[optPBE-vdW] AlN (P-6m2): volume of the conventional unit cell = 50.30 Å³, number of formula units Z = 2
[rVV10] SnGe4STe4 (R3m, #160): volume of the unit cell (hexagonal axes) = 862.5 Å³, number of formula units Z = 3
[r2SCAN] Rb2AgAuH6 (I4/mmm): cell volume V (Z = 2) = 321.7 Å³
[PBEsol] In3Ga2P5 (I-4m2): volume of the unit cell (20 atoms) = 463.6 Å³, volume per atom = 23.18 Å³
[PBEsol] Pb5HgSe3Te3 (P3m1): unit-cell volume = 356.7 Å³, number of atoms in the cell = 12
[SevenNet-l3i5 (machine-learned potential)] SiGe5N8 (Pm, #6): unit cell volume = 172.6 Å³, number of formula units Z = 1, volume per atom = 12.33 Å³
[r2SCAN] SrRhIrO6 (P-31c): unit-cell volume (Z = 2) = 250.2 Å³
[MACE-MPA-0 (machine-learned potential)] CuAg5ZnO8 (Immm, #71): cell volume (Z = 2) = 464.7 Å³, volume per atom = 15.49 Å³